When SrGaSbO (space group P6₃mc, no. 186) (T = 600 K) is calculated with r2SCAN, the lattice thermal conductivity is 3.1 W/(m K), the isotopically pure lattice thermal conductivity is 3.2 W/(m K), the lattice thermal conductivity in 100 nm grains is 2.3 W/(m K), the lattice thermal diffusivity is 1.9 mm²/s, the isochoric heat capacity is 1.70 MJ/(m³ K) and the heat capacity weighted anharmonic linewidth percent of frequency is 3.5. We ran r2SCAN+U on MgNi₂O₄ (space group I4₁/amd, no. 141) (T = 600 K) and found that its lattice thermal conductivity is 10 W/(m K), its isotopically pure lattice thermal conductivity is 10 W/(m K), its lattice thermal conductivity in 100 nm grains is 7.2 W/(m K), its lattice thermal diffusivity is 2.7 mm²/s, its isochoric heat capacity is 3.81 MJ/(m³ K) and its heat capacity weighted anharmonic linewidth percent of frequency is 2.1.